DFT results

Crystal  Space group  Method  CBM effective mass [mₑ]
K3TlU2Te6  C2/m  r²SCAN+rVV10  46.00
TmSO<sub>5</sub>H  P2<sub>1</sub>/c  DFT-r2SCAN  0.99